Calculated properties

* 2H-MoS2, interstitial Cl atom (Cl_i): the study of a defect in HSE06 (with r2SCAN+rVV10's lattice and size correction) acceptor transition level of the defect above the valence band maximum (HSE06) 0.57 eV, HSE06 depth of the defect's deepest level from the nearer band edge 0.57 eV
* SnGe4O9 (space group C2), F on O's site: the study of a defect in HSE06 (with r2SCAN's lattice and size correction) acceptor transition level of the defect above the valence band maximum (HSE06) 2.79 eV, HSE06 depth of the defect's deepest level from the nearer band edge 1.96 eV, EC − ED of the dopant (HSE06) 1.96 eV
* hexagonal GeSb4Te7 (space group P-3m1, No. 164), Br replacing Te (Br_Te): the study of a defect in HSE06 (with r2SCAN+rVV10's lattice and size correction) acceptor transition level of the defect above the valence band maximum (HSE06) 0.48 eV, HSE06 depth of the defect's deepest level from the nearer band edge 0.03 eV, HSE06 bromine donor ionization energy 0.03 eV
* monoclinic Zn(N3)2 (space group P2_1/c, No. 14), Ga replacing Zn (Ga_Zn): the study of a defect in HSE06 (with r2SCAN+rVV10's lattice and size correction) acceptor transition level of the defect above the valence band maximum (HSE06) 3.39 eV, HSE06 depth of the defect's deepest level from the nearer band edge 1.58 eV, EC − ED of the dopant (HSE06) 1.58 eV